- Pb₂Cd₂STe₃ (space group P3m1, No. 156): r²SCAN+SOC E_form -0.43 eV/atom
- MgZn3CdTe5 (space group P1): GGA-PBEsol isotropic aggregate V_S 1.856 km/s, Debye temperature derived from elastic moduli 198.9 K, m_h* (harmonic average over directions) 0.216 m_0
- CuAgY₂O₄ (space group P6̄m2, No. 187): r²SCAN electron effective mass 1.00 m_0
- SrZrSb2 (space group R3m): r²SCAN+rVV10 λ_dip (reflectance) 620 nm, reflectance at the dip 31 %
- Li(110) [Im3̄m] contact on InGaP₂(100) [P4̄m2] [zincblende (110)]: r²SCAN+rVV10 with HSE06 band edges (remark: this method failed a lab check: a barrier's change between two metals on one substrate) electron barrier height 0.42 eV, hole barrier height 1.36 eV
- Hf2MnCoIr2Al2 (space group P-4m2): r²SCAN normalized volume derivative of the magnetic moment, (V/M)(dM/dV) 0.88, bulk modulus (K) 175 GPa
- AuPt₂Sc (space group I4̄m2, No. 119): r²SCAN C_abs/V of a small sphere in water (400–700 nm) 9.5 μm²/μm³, C_abs/V of a small sphere in water (700–1350 nm) 4.4 μm²/μm³
- Rh₅Ti (space group Cmmm, No. 65): r²SCAN λ_dip (reflectance) 500 nm, reflectance at the dip 69 %